[DFT (r2SCAN)] BaIn2Si3O10 in P21/m, at 300 K: lattice thermal conductivity along the a axis within a single 100 nm grain = 2.5 W/m·K, b-axis κph within one 100 nm crystallite = 2.4 W/m·K, lattice thermal conductivity along the c axis within a single 100 nm grain = 3.0 W/m·K
[DFT (r2SCAN)] rhombohedral ScCrS3 in R-3, calculated at 300 K: lattice thermal conductivity along the a axis within a single 100 nm grain = 5.3 W/m·K, b-axis κph within one 100 nm crystallite = 5.3 W/m·K, lattice thermal conductivity along the c axis within a single 100 nm grain = 6.5 W/m·K
[r2SCAN+rVV10] SrY2Se4 in Cmcm, at 300 K: lattice thermal conductivity along the a axis within a single 100 nm grain = 2.1 W/m·K, b-axis κph within one 100 nm crystallite = 1.4 W/m·K, lattice thermal conductivity along the c axis within a single 100 nm grain = 1.3 W/m·K
[DFT (r2SCAN)] monoclinic CoMn2S4 in C2/m, calculated at 300 K (remark: metallic, and in good metals electrons carry most of the heat; the lattice part leaves out scattering by electrons, so may be too high): lattice thermal conductivity along the a axis within a single 100 nm grain = 1.1 W/m·K, b-axis κph within one 100 nm crystallite = 1.7 W/m·K, lattice thermal conductivity along the c axis within a single 100 nm grain = 1.3 W/m·K